Sc6Ge2Te3S in C2/m | r²SCAN | colour CIELAB (L*) 68 | colour CIELAB (a*) 4 | colour CIELAB (b*) 3 | colour CIELAB (C*) 5
PdNbTi3 in C2/m, monoclinic | r²SCAN | colour CIELAB (L*) 79 | colour CIELAB (a*) 3 | colour CIELAB (b*) 3 | colour CIELAB (C*) 4
Rh3Ni2La in P6/mmm, hexagonal | r²SCAN | colour CIELAB (L*) 86 | colour CIELAB (a*) -2 | colour CIELAB (b*) 4 | colour CIELAB (C*) 5
Mg4IrCu in I422 | r²SCAN | colour CIELAB (L*) 82 | colour CIELAB (a*) 0.00
Pt4Sr2As2P in I-4m2, tetragonal | r²SCAN | colour CIELAB (L*) 71 | colour CIELAB (a*) 7 | colour CIELAB (b*) 2 | colour CIELAB (C*) 8
Tl2Po5 in C2/m, monoclinic | r2SCAN+rVV10 | colour CIELAB (L*) 79 | colour CIELAB (a*) 3 | colour CIELAB (b*) 0.00 | colour CIELAB (C*) 3
Ca8Pd2Au3 in Cmmm | r²SCAN | colour CIELAB (L*) 85 | colour CIELAB (a*) 0.00 | colour CIELAB (b*) 10 | colour CIELAB (C*) 10
RhMnGe in Ima2, orthorhombic | r²SCAN | colour CIELAB (L*) 75 | colour CIELAB (a*) 3 | colour CIELAB (b*) -3 | colour CIELAB (C*) 5
Sn2Ni3Ti2 in R3m, rhombohedral | r²SCAN | colour CIELAB (L*) 73 | colour CIELAB (a*) -2 | colour CIELAB (b*) -2 | colour CIELAB (C*) 3
InCu2F8 in I422, tetragonal | r²SCAN | colour CIELAB (L*) 35 | colour CIELAB (a*) -2 | colour CIELAB (b*) -1 | colour CIELAB (C*) 2
Zr7Pd3 in P63mc | r²SCAN | colour CIELAB (L*) 80 | colour CIELAB (a*) 1 | colour CIELAB (b*) 2 | colour CIELAB (C*) 2
Sn3AgNi4La2 in P-4m2, tetragonal | r²SCAN | colour CIELAB (L*) 75 | colour CIELAB (a*) 5 | colour CIELAB (b*) 5 | colour CIELAB (C*) 7
In6Zn7 in R-3m, rhombohedral | r²SCAN | colour CIELAB (L*) 93 | colour CIELAB (a*) 0.00 | colour CIELAB (b*) -1 | colour CIELAB (C*) 1
Sc6GaSb2 in P-62m | r²SCAN | colour CIELAB (L*) 72 | colour CIELAB (a*) 6 | colour CIELAB (b*) 7 | colour CIELAB (C*) 10
Ga2Zn5Pt4 in P2/m, monoclinic | r²SCAN | colour CIELAB (L*) 78 | colour CIELAB (a*) 2 | colour CIELAB (b*) 6 | colour CIELAB (C*) 6
Au2Ag5Ca4 in P2/m, monoclinic | r²SCAN | colour CIELAB (L*) 84 | colour CIELAB (a*) 1 | colour CIELAB (b*) 4 | colour CIELAB (C*) 4